magnesium silver arsenide (MgAgAs) in P4/nmm / r2SCAN+rVV10 / unit cell volume 112.4 Å³ / number of formula units Z 2
Rh2CuAl2 intermetallic in P3m1 / HSE12s / unit cell volume 73.76 Å³ / number of formula units Z 1
NbAu2 intermetallic in Immm / DFT-PBEsol / unit cell volume (6 atoms) 101.1 Å³ / volume per atom 16.84 Å³
2H-WS2 in P63/mmc / rev-vdW-DF2 / unit cell volume 107.9 Å³ / number of formula units Z 2
bismuth gallium aluminum nitride (BiGa2AlN4) in C2 / DFT (r2SCAN) / unit cell volume 209.7 Å³ / number of atoms in the cell 16
TaW2Mo intermetallic in Immm / EAM (force field) / unit cell volume 130.4 Å³ / number of atoms in the cell 8
rock-salt TaC in Fm-3m / DFT (r2SCAN) / unit cell volume (Z = 4) 89.18 Å³
C4H6N2Se2Ge in Pmmn / r2SCAN+D3(BJ) / unit cell volume (30 atoms) 420.8 Å³
Zr6TiV3Ag2 intermetallic in I4mm / SevenNet-l3i5 (machine-learned potential) / unit cell volume 460.7 Å³ / number of atoms in the cell 24
SnAsF in F-43m / DFT-PBE / unit cell volume (Z = 4) 241.8 Å³
lithium copper telluride (Li4Cu2Te3) in I4/mmm / DFT-PBE / unit cell volume 387.4 Å³ / number of atoms in the cell 18
zeta-Zn13Fe / SevenNet-l3i5 (machine-learned potential) / unit cell volume (Z = 2) 411.8 Å³ / volume per atom 14.71 Å³
zirconium titanium cobalt silicide (ZrTi2Co2Si3) in Cmcm / DFT-PBEsol / unit cell volume (32 atoms) 444.2 Å³
LiBi7SbInTe14 in Pm / DFT (LDA) / unit cell volume (24 atoms) 752.3 Å³
BeHgGe2As4 in Aem2 / PET-OMAD-S (machine-learned potential) / unit cell volume (Z = 4) 711.6 Å³
C12H8N2O7S in Cc / r2SCAN+rVV10 / unit cell volume (Z = 4) 1250 Å³ / volume per atom 10.42 Å³